DFT results

| Formula | Symmetry | Method | Remark | Result |
|---|---|---|---|---|
| CsLiBe₂I₃BrCl₂ | P1 | r2SCAN+rVV10 | - | unit cell volume 307.1 Å³; number of atoms in the cell 10; volume per atom 30.71 Å³ |
| Ti₂ReB₂ | P4/mbm | BEEF-vdW | - | volume of the unit cell 112.0 Å³; number of formula units Z 2 |
| Ti₂VB₄ | Immm | r²SCAN | - | conventional cell volume (14 atoms) 130.1 Å³; volume per atom 9.290 Å³ |
| AlIn₅WO₁₂ | P1 | MACE-MPA-0+D3(BJ) (machine-learned potential) | - | unit cell volume 230.1 Å³; number of formula units Z 1 |
| FeBe₃ | I4/mmm | r²SCAN | - | cell volume V 203.8 Å³; number of formula units Z 6; volume per atom 8.490 Å³ |
| monoclinic wolframite-type cupric tungstate | - | PBEsol | not the ground state | unit cell volume (12 atoms) 128.3 Å³ |
| Ag5Zn4 | I4/mmm | r²SCAN | - | unit cell volume 286.5 Å³; number of atoms in the cell 18 |
| BaYCuO₃ | C2/m | r²SCAN | - | cell volume (24 atoms) 404.2 Å³ |
| CdZnSSe | R3m | LDA | - | cell volume V (hexagonal axes) 274.0 Å³; number of formula units Z 3 |
| zinc diarsenide (ZnAs₂) | I4₁/amd | r2SCAN+rVV10 | - | cell volume V (Z = 4) 269.4 Å³ |
| Sc₄BN₅ | Cmc2₁ | r²SCAN | - | unit-cell volume 449.6 Å³; number of formula units Z 4 |
| Sr₂ZrTiO₆ | P4mm | PBEsol | - | unit-cell volume 130.2 Å³; number of formula units Z 1 |